compound & space group & method & MLIP-predicted specific heat at constant pressure at 300 K [J/(mol K)] \\
\hline
Ni$_{2}$SrAs$_{2}$ & I4/mmm & a learned potential, quasi-harmonic to first order, at constant pressure, on a structure that the potential relaxed and DFT didn't & 123.0 \\
TiZr$_{2}$NaN$_{4}$ & Cmmm & a learned potential, quasi-harmonic to first order, at constant pressure, on a structure that the potential relaxed and DFT didn't & 155.2 \\
HfBaB$_{2}$O$_{6}$ & R$\bar{3}$ & PET-MAD, quasi-harmonic to first order, at constant pressure, on a structure that the potential relaxed and DFT didn't & 168 \\
IrReSi$_{2}$ & P2$_{1}$ & a learned potential, quasi-harmonic to first order, at constant pressure, on a structure that the potential relaxed and DFT didn't & 87.6 \\
Ag$_{4}$Pd$_{4}$Y$_{3}$Sb$_{4}$ & P$\bar{4}$3m & a learned potential, quasi-harmonic to first order, at constant pressure, on a structure that the potential relaxed and DFT didn't & 372 \\
Co$_{2}$NiTeO$_{6}$ & R$\bar{3}$ & PET-OMat, quasi-harmonic to first order, at constant pressure, on a structure that the potential relaxed and DFT didn't & 198 \\
LaRu2Ge2 & I4/mmm & PET-OMat, quasi-harmonic to first order, at constant pressure (on a structure that the potential relaxed and DFT didn't) & 119.0 \\
Ru$_{3}$La$_{2}$Si$_{5}$ & Ibam & a learned potential, quasi-harmonic to first order, at constant pressure, on a structure that the potential relaxed and DFT didn't & 227 \\
BiHf$_{14}$ & R$\bar{3}$ & a learned potential, quasi-harmonic to first order, at constant pressure, on a structure that the potential relaxed and DFT didn't & 369 \\
Cu$_{3}$Ni$_{2}$Li$_{3}$ & P$\bar{6}$2m & PET-OMat, quasi-harmonic to first order, at constant pressure (on a structure that the potential relaxed and DFT didn't) & 184.0 \\
Ru$_{2}$NdB$_{2}$ & Fddd & PET-OMat, quasi-harmonic to first order, at constant pressure (on a structure that the potential relaxed and DFT didn't) & 103.0 \\
Zr$_{2}$BN & Cmcm & PET-OMAD, quasi-harmonic to first order, at constant pressure (on a structure that the potential relaxed and DFT didn't) & 77.6 \\
Th2Mo2C3 & C2/m & PET-OMat, quasi-harmonic to first order, at constant pressure, on a structure that the potential relaxed and DFT didn't & 142.8 \\
Ni$_{3}$MgN & Pm$\bar{3}$m & PET-OMat, quasi-harmonic to first order, at constant pressure (on a structure that the potential relaxed and DFT didn't) & 108.5 \\
Co$_{2}$CeB$_{6}$ & Immm & a learned potential, quasi-harmonic to first order, at constant pressure, on a structure that the potential relaxed and DFT didn't & 151.2 \\
BeRb$_{4}$P$_{2}$ & R$\bar{3}$m & PET-OMAD, quasi-harmonic to first order, at constant pressure (on a structure that the potential relaxed and DFT didn't) & 166.6 \\
Cr2O5 & Pmmn & a learned potential, quasi-harmonic to first order, at constant pressure, on a structure that the potential relaxed and DFT didn't & 123.2 \\
Rh$_{6}$MgLi$_{4}$Sb$_{6}$ & Im$\bar{3}$m & a learned potential, quasi-harmonic to first order, at constant pressure, on a structure that the potential relaxed and DFT didn't & 405 \\
AlNiSi$_{2}$ & P3m1 & a learned potential, quasi-harmonic to first order, at constant pressure, on a structure that the potential relaxed and DFT didn't & 86.0 \\
La$_{3}$Cs$_{2}$SbTe$_{4}$ & R$\bar{3}$m & a learned potential, quasi-harmonic to first order, at constant pressure, on a structure that the potential relaxed and DFT didn't & 249 \\
Nb2SnB & P63/mmc & PET-OMAD, quasi-harmonic to first order, at constant pressure (on a structure that the potential relaxed and DFT didn't) & 84.4 \\
AgPrSb$_{2}$ & P4/nmm & a learned potential, quasi-harmonic to first order, at constant pressure, on a structure that the potential relaxed and DFT didn't & 99.2 \\
U$_{2}$Ca$_{2}$Na$_{13}$P$_{3}$ & R$\bar{3}$m & PET-OMat, quasi-harmonic to first order, at constant pressure, on a structure that the potential relaxed and DFT didn't & 502 \\
LuB$_{2}$C$_{2}$ & P4/mbm & a learned potential, quasi-harmonic to first order, at constant pressure, on a structure that the potential relaxed and DFT didn't & 71.5 \\
CoSi$_{3}$P$_{4}$ & I$\bar{4}$2m & a learned potential, quasi-harmonic to first order, at constant pressure, on a structure that the potential relaxed and DFT didn't & 163.2 \\
Cu$_{2}$CaS$_{2}$ & P$\bar{3}$m1 & a learned potential, quasi-harmonic to first order, at constant pressure, on a structure that the potential relaxed and DFT didn't & 120.0 \\
RhLaGeSi & Cmcm & PET-OMat, quasi-harmonic to first order, at constant pressure (on a structure that the potential relaxed and DFT didn't) & 95.6 \\
Ag$_{4}$CuMg$_{4}$Dy & P4mm & a learned potential, quasi-harmonic to first order, at constant pressure, on a structure that the potential relaxed and DFT didn't & 247 \\
SnPd$_{6}$MgB & F$\bar{4}$3m & a learned potential, quasi-harmonic to first order, at constant pressure, on a structure that the potential relaxed and DFT didn't & 209.7 \\
Li7Cr2O6F3 & C2/m & a learned potential, quasi-harmonic to first order, at constant pressure, on a structure that the potential relaxed and DFT didn't & 353 \\
SnZr$_{2}$B & P6$_{3}$/mmc & a learned potential, quasi-harmonic to first order, at constant pressure, on a structure that the potential relaxed and DFT didn't & 86.4 \\
Ba$_{2}$H$_{3}$I & P$\bar{3}$m1 & PET-OMAD, quasi-harmonic to first order, at constant pressure (on a structure that the potential relaxed and DFT didn't) & 112.8 \\